DFT results

At the r2SCAN+rVV10 with HSE06 band edges level, MoO3 (100) [Pnma] on top of MoTe2 (0001) [P63/mmc] shows a valence band offset Ev(MoO3) − Ev(MoTe2) of -3.23 eV and a conduction band offset Ec(MoO3) − Ec(MoTe2) of -1.23 eV.

At the r2SCAN+rVV10 level, Fr2Ag2HfSe4 [C222] shows a Hf–Se nearest-neighbor distance of 2.53 Å, an Ag–Se nearest-neighbor distance of 2.68 Å and a Fr–Se nearest-neighbor distance of 3.72 Å.

At the r2SCAN with HSE06 band edges level, a K-for-Y substitution in C-type Y2O3 (8a site, fractional coordinates 0, 0, 0, growth limit where the defect forms most readily) (remark: further charges may be stable) shows a formation energy in the -1 charge state with the Fermi level at the valence band maximum of 5.08 eV and a formation energy in the -2 charge state with the Fermi level at the valence band maximum of 6.58 eV.

At the r2SCAN+rVV10 level, Li1 Sb1 Se2 [Fd-3m] shows a theoretical density of 5.21 g/cm^3, a decomposition energy (negative if stable) of 13 meV per atom and an atomization energy per atom of 3.16 eV atom⁻¹.

According to r2SCAN+rVV10, Mn1 Pt1 Se4 [P2/m] has an elastic tensor component C46 of 8.7 GPa.

According to DFT-r2SCAN, Ca1 Ga2 Zn2 [I4/mmm] has a CIE 1976 lightness of 82, a redness (a*) of -1, a CIE b* of 7 and a colour coordinate C* (CIELAB) of 7.

According to r2SCAN+U, Mn2 O24 P6 Ti1 V3 [P1] has a Ti-site Vzz of 0.70 ×10²¹ V/m², a titanium electric field gradient (EFG) asymmetry parameter of 0.67, an absolute value of eQV_zz/h at the titanium nucleus of 4.16 MHz and a highest nuclear quadrupole resonance frequency of titanium of 0.849 MHz.

At the DFT-HSE06 level, Sr2ZnCd3Ga2Si2 [C2] shows a calculated energy band gap of 0.0 eV.

At the r2SCAN shifted to the HSE06 gap level, O9 Se2 V2 [P21/c] shows a n∞ of 2.14, an ε_inf of 4.59, an index of refraction at 589 nm of 2.25, a Δn(λ → ∞) of 0.199, an optical birefringence at 589 nm of 0.276 and an Abbe number of 13.

At the DFT-r2SCAN level, Ga1 Li2 Pt1 [F-43m] shows a shear modulus G of 37 GPa and a Young modulus of 97 GPa.

At the r2SCAN+rVV10 on a learned potential's paths level, diffusion of interstitial Mg in F12 Mg1 Sb2 [P-1] (ion charge: 2, path: the easiest) shows an Em of 1.99 eV.

According to r2SCAN+U, Bi1 Ir1 Mn1 O6 [P42nm] (calculated at 600 K) has a cubic force at classical thermal amplitudes (% of harmonic) of 22, a four-phonon share of heat-carrying phonon scattering in per cent of 11 and a coherence contribution to lattice thermal conductivity in percent of 28.

According to DFT-HSE06, Pd on Si's site in diamond cubic Si [Fd-3m] has a (+2/+1) defect level above the top of the valence band of 0.05 eV, a (+2/+1) defect level below the bottom of the conduction band of 1.09 eV, a (+1/0) defect level above the top of the valence band of 0.36 eV, a donor ionization energy (+1/0) of 0.79 eV, an acceptor ionization energy (0/-1) of 0.85 eV and a (0/-1) defect level below the bottom of the conduction band of 0.29 eV. Experimentally, Si (Fd-3m) has a defect level above the valence band of 0.14 eV (single crystal, for Pd, double donor, substitutional), a defect level above the valence band of 0.32 eV (for Pd, donor, atomic configuration uncertain, Hall effect or DLTS), a defect level above the valence band of 0.31 eV (single crystal, for Pd, donor, substitutional, DLTS), a defect level above the valence band of 0.34 eV (for Pd, acceptor, atomic configuration uncertain, Hall effect or DLTS) and a defect level below the conduction band of 0.22 eV (single crystal, for Pd, acceptor).

According to r2SCAN+U, CdInPuBr6 [P-31c] has a formation energy from the elements of -1.4 eV atom⁻¹.

At the r2SCAN+rVV10 level, MgHgSnSe4 [I-4] shows a theoretical density of 5.64 g/cm^3, a decomposition energy (negative if stable) of 40 meV per atom and an atomization energy per atom of 3.05 eV atom⁻¹.

At the r2SCAN+rVV10 level, an Ir (111) [Fm-3m]/BaS3 (100) [P-421m] stack shows a minimum atom–atom distance between film and substrate of 2.25 Å and a dipole-induced potential shift at the interface of 1.01 eV.